TmPd₆Bi (P4/mmm), no spin by DFT-r2SCAN → energy of formation -0.6 eV per atom
Sc₂HgN (P6₃/mmc) by DFT-r2SCAN → bulk modulus 114 GPa
orthorhombic SrNbO₃(010)/orthorhombic PbZrO₃(001) junction by r2SCAN+rVV10 → shortest distance across 2.07 Å, interface dipole -0.257 eV
La₀.₅Pb₀.₅Se (Fm3̄m), statistically disordered mixed crystal by r2SCAN+rVV10 (remark: The cell didn't keep the structure that is given, since its atoms moved up to 1.4 Å from their sites, so its values are those of a distorted form) → volume 30 Å³ per atom
BaPbHgO₂I₂ (Cm) by MACE-MPA-0+D3(BJ) (machine-learned potential) → volume 28 Å³ per atom
KTlGeSe₃ (C2/m) by r2SCAN+rVV10 → volume 30 Å³ per atom
BiSe₂ (bismuth diselenide) (C2/m), (3 1 2̄) slab, outermost layer Se, subsurface Se, Se and Bi, from the bulk band edges by r2SCAN+rVV10 → surface ionization energy 5.1 eV
RuIrGa₂ (P4/mmm) by LDA (VWN) → density of states within about 0.2 eV of the Fermi level 0.454 states/eV per atom, mean Fermi velocity 5.269 10⁵ m/s
Sc₂Ti₂Ge₂N (I4/mmm) by DFT-r2SCAN → states at the Fermi level per eV per atom of its element (Sc 3d) 1.24, states at the Fermi level per eV per atom of its element (Ti 3d) 1.01, states at the Fermi level per eV per atom of its element (Ge 4s) 0.005, states at the Fermi level per eV per atom of its element (Ge 4p) 0.18, states at the Fermi level per eV per atom of its element (N 2p) 0.074
ordered BaCd₀.₅Zn₀.₅OS(112̄0) (P3m1), 8.2 Å film by HISS → surface ionization energy 5.5 eV
AgAu4ZnAl2 (R-3m) by DFT-r2SCAN → bulk modulus 135 GPa
Li₂HfBr₆ (P3̄1c) by DFT-r2SCAN → r2SCAN gap without the coupling 3.58 eV